formula & space group & case & method & remark & result \\
\hline
Ta$_{4}$CrMn & Amm2 & - & DFT-PBEsol & - & DOS near E$_{F}$ (about ±0.4 eV) 0.888 states/eV per atom; formation energy referenced to the Cmmm phases of Cr$_{5}$Mn and Ta$_{5}$Mn -15.53 meV per atom \\
ZrCo$_{2}$Sn & I4/mmm & - & vdW-DF-cx & - & DOS near E$_{F}$ (about ±0.4 eV) 0.488 states/eV per atom; spin polarization near the Fermi level 2.52 %; max. atomic spin moment m$_{s}$ 1.074 μ_B \\
Ru$_{6}$Al$_{4}$SiGe & C2/m & - & WC & - & DOS near E$_{F}$ (about ±0.4 eV) 0.569 states/eV per atom \\
Ti$_{4}$Pd & I4/mmm & niobium replacing titanium (next to 1 Pd and 13 Ti), 1 in every 20 substituted & DFT-r2SCAN & - & DOS near E$_{F}$ (about ±0.4 eV) 1.123 states/eV per atom \\
SrIrRh$_{2}$Ga$_{4}$ & R-3m & - & r2SCAN+D3(BJ)+SOC & - & DOS near E$_{F}$ (about ±0.4 eV) 0.377 states/eV per atom \\
TiTaCo$_{2}$ & P4/mmm & neutral cobalt monovacancy, supercell size: 32 atoms & MGGAC & - & DOS near E$_{F}$ (about ±0.4 eV) 0.712 states/eV per atom \\
Nb$_{2}$Mo$_{3}$S$_{7}$Se$_{3}$ & Cm & - & HSE06+D3(BJ) & - & DOS near E$_{F}$ (about ±0.4 eV) 0.164 states/eV per atom \\
CoCu2Ni2 & I4mm & - & DFT-HSE06 & - & DOS near E$_{F}$ (about ±0.4 eV) 0.393 states/eV per atom; spin polarization near the Fermi level -44.43 %; max. atomic spin moment m$_{s}$ 2.154 μ_B \\
Nb$_{3}$S$_{4}$ & P6$_{3}$/m & phosphorus replacing sulfur (6-fold site), 1 in every 16 substituted & DFT-r2SCAN & - & DOS near E$_{F}$ (about ±0.4 eV) 0.387 states/eV per atom \\
ordered Sn$_{0.25}$Ge$_{1.75}$Pb & P3m1 & - & DFT-r2SCAN & doubtful & DOS near E$_{F}$ (about ±0.4 eV) 0.229 states/eV per atom \\
MgScNi$_{4}$ & F-43m & neutral nickel monovacancy, supercell size: 24 atoms & DFT-PBEsol & - & DOS near E$_{F}$ (about ±0.4 eV) 0.882 states/eV per atom \\
HfCoSi & Pnma & bismuth replacing cobalt, 1 in every 8 substituted & optB88-vdW & - & DOS near E$_{F}$ (about ±0.4 eV) 0.606 states/eV per atom \\
Pd2BiSbAs2 & P21 & - & WC & - & DOS near E$_{F}$ (about ±0.4 eV) 0.378 states/eV per atom \\
Ba3Au2In7 & C2/m & - & DFT-HSE06 & - & DOS near E$_{F}$ (about ±0.4 eV) 0.395 states/eV per atom \\
LiBa2RuO6 & Fm-3m & Ca substituting for Ba, 1 in 8 & DFT-PBEsol & - & DOS near E$_{F}$ (about ±0.4 eV) 0.513 states/eV per atom; total spin magnetic moment of the cell 0.000 μ_B; max. atomic spin moment m$_{s}$ 0.000 μ_B \\
Sr9Te2Se & C2/m & - & BEEF-vdW & - & DOS near E$_{F}$ (about ±0.4 eV) 0.927 states/eV per atom \\
ScCoZn & Imma & - & MGGAC & - & DOS near E$_{F}$ (about ±0.4 eV) 0.759 states/eV per atom \\
V$_{2}$Se$_{3}$ & C2/m & - & DFT (LDA) & - & DOS near E$_{F}$ (about ±0.4 eV) 0.542 states/eV per atom \\
CuGe$_{2}$As$_{3}$ & Cm & - & DFT-PBEsol & - & DOS near E$_{F}$ (about ±0.4 eV) 0.141 states/eV per atom \\
Ru$_{2}$CuAl$_{3}$ & Cmmm & - & LDA (VWN) & - & DOS near E$_{F}$ (about ±0.4 eV) 0.315 states/eV per atom \\
Sn4SbAs2 & Fmm2 & - & DFT-HSE06 & - & DOS near E$_{F}$ (about ±0.4 eV) 0.284 states/eV per atom \\
Mg$_{3}$ZrCu$_{4}$ & R-3m & scandium replacing zirconium, 1 in every 4 substituted & rev-vdW-DF2 & - & DOS near E$_{F}$ (about ±0.4 eV) 0.441 states/eV per atom \\
LaCu$_{2}$AsP & Cmcm & - & DFT-r2SCAN & - & DOS near E$_{F}$ (about ±0.4 eV) 0.355 states/eV per atom; formation energy referenced to the I4/mmm phases of LaCu$_{2}$P$_{2}$ and LaCu$_{2}$As$_{2}$ 0.968 meV per atom \\
Ba$_{2}$Sr$_{3}$InGa$_{5}$ & P-6m2 & - & DFT-HSE06 & - & DOS near E$_{F}$ (about ±0.4 eV) 0.486 states/eV per atom \\
HfNi$_{6}$Ge$_{6}$ & P6/mmm & +0.75% biaxial strain parallel to (0001) & PBEsol+SOC & - & DOS near E$_{F}$ (about ±0.4 eV) 0.584 states/eV per atom \\
SrCa5Ag6 & P2/m & neutral Ca vacancy (site 2 of 3), 24-atom cell & DFT-r2SCAN & - & DOS near E$_{F}$ (about ±0.4 eV) 0.581 states/eV per atom \\
TaWCr2 & P4/mmm & neutral N interstitial, 32-atom cell & DFT-r2SCAN & - & DOS near E$_{F}$ (about ±0.4 eV) 0.600 states/eV per atom \\
Sc$_{2}$Zn$_{3}$Si & Fmmm & neutral zinc monovacancy (site 1 of 2), supercell size: 36 atoms & DFT-r2SCAN & - & DOS near E$_{F}$ (about ±0.4 eV) 0.503 states/eV per atom \\
Ti2AgAl5 & P4/mmm & Hg substituting for Al (next to 8 Al and 4 Ti), 1 in 20 & DFT-r2SCAN & - & DOS near E$_{F}$ (about ±0.4 eV) 0.392 states/eV per atom \\
ZrScSb & P4/nmm & - & DFT (LDA) & - & DOS near E$_{F}$ (about ±0.4 eV) 0.926 states/eV per atom \\
La$_{2}$Pd$_{3}$IrSn$_{4}$ & P-4m2 & neutral lanthanum monovacancy, supercell size: 30 atoms & DFT-PBEsol & - & DOS near E$_{F}$ (about ±0.4 eV) 0.579 states/eV per atom \\
Sr$_{2}$CaCu$_{2}$ & P4/mbm & - & DFT-r2SCAN & - & DOS near E$_{F}$ (about ±0.4 eV) 0.621 states/eV per atom \\